Simulation summary

According to LDA, Mg2Sc2Cu (space group I4/mmm) has a unit cell volume of 192.5 Å³, a number of atoms in the cell of 10 and a volume per atom of 19.25 Å³.

According to r²SCAN, ordered TiRu2Sn0.5Ge0.5 (space group I41/amd) has a volume of the unit cell (32 atoms) of 465.0 Å³ and a volume per atom of 14.53 Å³.

According to r²SCAN, ZrNbV4 (space group F-43m) has a volume of the conventional unit cell of 377.1 Å³ and a number of formula units Z of 4.

According to LDA, rhombohedral KNbO3 (space group R3m) has a conventional cell volume (hexagonal axes, Z = 3) of 186.6 Å³.

According to LDA, Sc5B6 (space group P-6m2) has a unit cell volume (Z = 1) of 131.6 Å³.

At the GGA-PBEsol level, Al2PN (space group Cm) shows a unit cell volume of 350.7 Å³ and a number of formula units Z of 6.

At the MACE-MPA-0 (machine-learned potential) level, SrPtSb (space group P-6m2) shows a cell volume of 82.06 Å³, a number of atoms in the cell of 3 and a volume per atom of 27.35 Å³.

At the GGA-PBEsol level, Gd2CuS4 (space group I4/mmm) shows a unit cell volume (Z = 2) of 275.2 Å³.

According to r²SCAN, Fe2Rh (space group Cmmm) has a cell volume V of 154.3 Å³, a number of atoms in the cell of 12 and a volume per atom of 12.86 Å³.

According to r²SCAN+rVV10, Ca2N (space group R-3m) has a unit-cell volume (hexagonal axes) of 214.6 Å³, a number of formula units Z of 3 and a volume per atom of 23.84 Å³.

According to GGA-PBEsol, Hf3NiGe2 (space group Pnma) has a unit cell volume (Z = 4) of 415.2 Å³ and a volume per atom of 17.30 Å³.

According to HSE, strontium hexafluorozirconate (SrZrF6) (space group Fm-3m) has a unit cell volume (32 atoms) of 697.3 Å³.